Computed values

* Cs2HfZrTe6 [Fm-3m]: DFT-r2SCAN calculated density 5.82 g cm⁻³, energy of cohesion 3.65 eV atom⁻¹, density of states at the Fermi level 0.49 per eV per atom
* Eu2RhPd [No. 11]: DFT-r2SCAN calculated density 8.57 g cm⁻³, energy relative to competing phases 52 meV atom⁻¹, energy of cohesion 4.00 eV atom⁻¹, density of states at the Fermi level 1.29 per eV per atom
* Sr3MnFe2O8 [P4/mmm]: DFT-r2SCAN calculated density 5.42 g cm⁻³, energy of cohesion 5.36 eV atom⁻¹, density of states at the Fermi level 0.06 per eV per atom
* SrB2S4 [No. 148]: DFT-r2SCAN calculated density 2.49 g cm⁻³, energy relative to competing phases 13 meV atom⁻¹, energy of cohesion 4.80 eV atom⁻¹
* Pt2B [No. 194]: DFT-r2SCAN calculated density 17.36 g cm⁻³, energy relative to competing phases 91 meV atom⁻¹, energy of cohesion 6.04 eV atom⁻¹, density of states at the Fermi level 0.60 per eV per atom
* LiInS2 [No. 6]: DFT-r2SCAN calculated density 3.39 g cm⁻³, energy relative to competing phases 25 meV atom⁻¹, energy of cohesion 3.58 eV atom⁻¹ [experiment: LiInS2 (Pna21): density = 3.52 g/cm³ (single crystal, as-grown, yellowish)]
* K2Pt5Br12 [No. 2]: r2SCAN+rVV10 calculated density 6.19 g cm⁻³, energy relative to competing phases 99 meV atom⁻¹, energy of cohesion 3.22 eV atom⁻¹
* CaRh2Si2 [I4/mmm]: DFT-PBE calculated density 5.95 g cm⁻³, energy relative to competing phases -111 meV atom⁻¹, energy of cohesion 5.47 eV atom⁻¹, density of states at the Fermi level 0.31 per eV per atom
* CuGaBr4 [P-42c]: r2SCAN+rVV10 calculated density 4.49 g cm⁻³, energy relative to competing phases -27 meV atom⁻¹, energy of cohesion 2.94 eV atom⁻¹
* CaLaIr4Be4 [No. 123]: r2SCAN+rVV10 calculated density 10.16 g cm⁻³, energy of cohesion 5.81 eV atom⁻¹, density of states at the Fermi level 0.26 per eV per atom
* B11 ZrAg [P4/nmm]: DFT-r2SCAN calculated density 8.26 g cm⁻³, energy relative to competing phases -27 meV atom⁻¹, energy of cohesion 4.40 eV atom⁻¹, density of states at the Fermi level 0.55 per eV per atom
* LiMgVO4 [No. 63]: DFT-r2SCAN calculated density 3.24 g cm⁻³, energy relative to competing phases -5 meV atom⁻¹, energy of cohesion 5.50 eV atom⁻¹
* WO2I2 [No. 15]: DFT-r2SCAN calculated density 6.14 g cm⁻³, energy relative to competing phases -31 meV atom⁻¹, energy of cohesion 4.58 eV atom⁻¹ [experiment: WO2I2 (monoclinic): density = 6.39 g/cm³ (298 K)]
* CaZrF6 [No. 11], no spin: DFT-r2SCAN calculated density 4.24 g cm⁻³, energy of cohesion 5.78 eV atom⁻¹
* MgMnTc2O6 [No. 146]: r2SCAN+U calculated density 5.69 g cm⁻³, energy relative to competing phases 9 meV atom⁻¹
* CrFeCo2 [P4/mmm]: DFT-r2SCAN calculated density 8.21 g cm⁻³, energy of cohesion 4.31 eV atom⁻¹, density of states at the Fermi level 0.678 per eV per atom
* AgAuTe [Cmcm]: r2SCAN+D4 calculated density 9.21 g cm⁻³, energy relative to competing phases 52 meV atom⁻¹
* Y2MgBe4S [No. 166]: DFT-r2SCAN calculated density 3.50 g cm⁻³, energy relative to competing phases 136 meV atom⁻¹, energy of cohesion 4.08 eV atom⁻¹, density of states at the Fermi level 0.39 per eV per atom
* Cs2LiYBi2 [Ibam]: r2SCAN+rVV10 calculated density 5.29 g cm⁻³, energy relative to competing phases -15 meV atom⁻¹, energy of cohesion 2.88 eV atom⁻¹
* KBaZn2Sb4 [No. 99]: r2SCAN+rVV10 calculated density 5.49 g cm⁻³, energy relative to competing phases 46 meV atom⁻¹, energy of cohesion 2.74 eV atom⁻¹, density of states at the Fermi level 0.30 per eV per atom
* MgThI5Br [P1]: r2SCAN+U+rVV10 calculated density 4.64 g cm⁻³
* Ba2ReO5 [No. 63], no spin: DFT-PBE calculated density 6.41 g cm⁻³, energy of cohesion 5.73 eV atom⁻¹, density of states at the Fermi level 0.41 per eV per atom
* TcMnBe2 [No. 129]: DFT-PBE calculated density 6.61 g cm⁻³, energy relative to competing phases 256 meV atom⁻¹, energy of cohesion 4.61 eV atom⁻¹, density of states at the Fermi level 0.60 per eV per atom
* CoNi5Ga [Cm]: DFT-r2SCAN calculated density 9.19 g cm⁻³, energy relative to competing phases 52 meV atom⁻¹, energy of cohesion 4.52 eV atom⁻¹, density of states at the Fermi level 1.10 per eV per atom